DFT results

Li<sub>3</sub>MoCl<sub>6</sub> (space group P-31c, no. 163) was studied in r2SCAN+U, where its effective density of states in the valence band at 300 K equals 6.1e+20 cm⁻³, its valence-band separation E<sub>v1</sub> − E<sub>v2</sub> within the VBM spin channel equals 0.00 eV and its absolute VBM↑–VBM↓ separation equals 0.95 eV.
Within r2SCAN+U, V3P6O20 (space group C2221) is found to have an effective density of states in the valence band at 300 K of 6.2e+20 cm⁻³, a valence-band separation E<sub>v1</sub> − E<sub>v2</sub> within the VBM spin channel of 0.00 eV and an absolute VBM↑–VBM↓ separation of 1.96 eV.
Sr<sub>2</sub>EuBiO<sub>6</sub> (space group R-3, no. 148) was studied in r2SCAN meta-GGA, where its effective density of states in the valence band at 300 K equals 2.4e+20 cm⁻³, its valence-band separation E<sub>v1</sub> − E<sub>v2</sub> within the VBM spin channel equals 0.00 eV and its absolute VBM↑–VBM↓ separation equals 0.94 eV.
Rb<sub>3</sub>Pb<sub>2</sub>MnF<sub>9</sub> (space group P-3m1, no. 164) was studied in r2SCAN+U, where its effective density of states in the valence band at 300 K equals 1.2e+20 cm⁻³, its valence-band separation E<sub>v1</sub> − E<sub>v2</sub> within the VBM spin channel equals 0.24 eV and its absolute VBM↑–VBM↓ separation equals 1.26 eV.
Ag<sub>2</sub>IrF<sub>6</sub> (space group C2/m, no. 12) was studied in r2SCAN meta-GGA, where its effective density of states in the valence band at 300 K equals 9.1e+19 cm⁻³ and its valence-band separation E<sub>v1</sub> − E<sub>v2</sub> within the VBM spin channel equals 0.20 eV.
Within r2SCAN+rVV10, NaNpPo<sub>2</sub> (space group R-3m, no. 166) is found to have an effective density of states in the valence band at 300 K of 1.1e+19 cm⁻³, a valence-band separation E<sub>v1</sub> − E<sub>v2</sub> within the VBM spin channel of 0.00 eV and an absolute VBM↑–VBM↓ separation of 1.15 eV.
monoclinic Na₃Th₂PuN₆ (space group C2/m) was studied in r2SCAN meta-GGA, where its effective density of states in the valence band at 300 K equals 4.9e+19 cm⁻³, its valence-band separation E<sub>v1</sub> − E<sub>v2</sub> within the VBM spin channel equals 0.54 eV and its absolute VBM↑–VBM↓ separation equals 0.13 eV.
TiV<sub>3</sub>O<sub>8</sub> (space group P1, no. 1) was studied in r2SCAN+U, where its effective density of states in the valence band at 300 K equals 2.1e+20 cm⁻³, its valence-band separation E<sub>v1</sub> − E<sub>v2</sub> within the VBM spin channel equals 0.42 eV and its absolute VBM↑–VBM↓ separation equals 2.18 eV.
CsMnSn<sub>2</sub>Cl<sub>8</sub> (space group P-1, no. 2) was studied in r2SCAN+U+rVV10, where its effective density of states in the valence band at 300 K equals 1.6e+20 cm⁻³, its valence-band separation E<sub>v1</sub> − E<sub>v2</sub> within the VBM spin channel equals 0.17 eV and its absolute VBM↑–VBM↓ separation equals 0.04 eV.
Within r2SCAN+U+rVV10, CsMgMoCl<sub>6</sub> (space group P312, no. 149) is found to have an effective density of states in the valence band at 300 K of 4.9e+20 cm⁻³, a valence-band separation E<sub>v1</sub> − E<sub>v2</sub> within the VBM spin channel of 0.04 eV and an absolute VBM↑–VBM↓ separation of 1.01 eV.
Ag<sub>2</sub>TcO<sub>2</sub>F<sub>4</sub> (space group C2/m, no. 12) was studied in r2SCAN meta-GGA, where its effective density of states in the valence band at 300 K equals 3e+20 cm⁻³, its valence-band separation E<sub>v1</sub> − E<sub>v2</sub> within the VBM spin channel equals 0.35 eV and its absolute VBM↑–VBM↓ separation equals 0.05 eV.
CaCu3Cr2Sb2O12 (space group Pn-3) was studied in r2SCAN+U, where its effective density of states in the valence band at 300 K equals 1.2e+20 cm⁻³, its valence-band separation E<sub>v1</sub> − E<sub>v2</sub> within the VBM spin channel equals 0.00 eV and its absolute VBM↑–VBM↓ separation equals 0.19 eV.
BaBi2US6 (space group R-3) was studied in r2SCAN+rVV10, where its effective density of states in the valence band at 300 K equals 3.1e+20 cm⁻³, its valence-band separation E<sub>v1</sub> − E<sub>v2</sub> within the VBM spin channel equals 0.06 eV and its absolute VBM↑–VBM↓ separation equals 0.88 eV.
RbNiCrCl<sub>6</sub> (space group P312, no. 149) was studied in r2SCAN+U+rVV10, where its effective density of states in the valence band at 300 K equals 9.8e+20 cm⁻³, its valence-band separation E<sub>v1</sub> − E<sub>v2</sub> within the VBM spin channel equals 0.00 eV and its absolute VBM↑–VBM↓ separation equals 0.02 eV.
monoclinic Tl₂UI₂Br₄ (space group C2/m) was studied in r2SCAN+U, where its effective density of states in the valence band at 300 K equals 2.1e+20 cm⁻³, its valence-band separation E<sub>v1</sub> − E<sub>v2</sub> within the VBM spin channel equals 0.00 eV and its absolute VBM↑–VBM↓ separation equals 0.42 eV.
Within r2SCAN+U, Mn3V2Si3O12 (space group P-1) is found to have an effective density of states in the valence band at 300 K of 1.2e+20 cm⁻³, a valence-band separation E<sub>v1</sub> − E<sub>v2</sub> within the VBM spin channel of 0.01 eV and an absolute VBM↑–VBM↓ separation of 2.36 eV.
Within r2SCAN+U, MnV<sub>5</sub>O<sub>12</sub> (space group C2, no. 5) is found to have an effective density of states in the valence band at 300 K of 6.3e+19 cm⁻³, a valence-band separation E<sub>v1</sub> − E<sub>v2</sub> within the VBM spin channel of 0.15 eV and an absolute VBM↑–VBM↓ separation of 2.91 eV.
Within r2SCAN meta-GGA, Ac<sub>2</sub>NpPuN<sub>6</sub> (space group P2<sub>1</sub>/c, no. 14) is found to have an effective density of states in the valence band at 300 K of 1.9e+20 cm⁻³, a valence-band separation E<sub>v1</sub> − E<sub>v2</sub> within the VBM spin channel of 0.00 eV and an absolute VBM↑–VBM↓ separation of 0.25 eV.
NaNi<sub>2</sub>AtO<sub>6</sub> (space group R3, no. 146) was studied in r2SCAN+U, where its effective density of states in the valence band at 300 K equals 1.4e+21 cm⁻³, its valence-band separation E<sub>v1</sub> − E<sub>v2</sub> within the VBM spin channel equals 0.00 eV and its absolute VBM↑–VBM↓ separation equals 0.15 eV.
Within r2SCAN+rVV10, RbPb<sub>2</sub>NpBr<sub>8</sub> (space group P2/m, no. 10) is found to have an effective density of states in the valence band at 300 K of 7.8e+20 cm⁻³, a valence-band separation E<sub>v1</sub> − E<sub>v2</sub> within the VBM spin channel of 0.04 eV and an absolute VBM↑–VBM↓ separation of 1.40 eV.
Cs<sub>2</sub>Cu<sub>3</sub>HfF<sub>12</sub> (space group R-3m, no. 166) was studied in r2SCAN meta-GGA, where its effective density of states in the valence band at 300 K equals 6.2e+20 cm⁻³, its valence-band separation E<sub>v1</sub> − E<sub>v2</sub> within the VBM spin channel equals 0.02 eV and its absolute VBM↑–VBM↓ separation equals 0.03 eV.
Within r2SCAN+U, MgV<sub>4</sub>O<sub>10</sub> (space group P-1, no. 2) is found to have an effective density of states in the valence band at 300 K of 1.9e+20 cm⁻³, a valence-band separation E<sub>v1</sub> − E<sub>v2</sub> within the VBM spin channel of 0.13 eV and an absolute VBM↑–VBM↓ separation of 1.54 eV.
monoclinic Na₄CuTeO₆ (space group C2/c) was studied in r2SCAN meta-GGA, where its effective density of states in the valence band at 300 K equals 7.9e+20 cm⁻³, its valence-band separation E<sub>v1</sub> − E<sub>v2</sub> within the VBM spin channel equals 0.00 eV and its absolute VBM↑–VBM↓ separation equals 0.54 eV.
EuSiN2 (space group I-42d) was studied in r2SCAN meta-GGA, where its effective density of states in the valence band at 300 K equals 6.8e+20 cm⁻³, its valence-band separation E<sub>v1</sub> − E<sub>v2</sub> within the VBM spin channel equals 0.00 eV and its absolute VBM↑–VBM↓ separation equals 2.25 eV.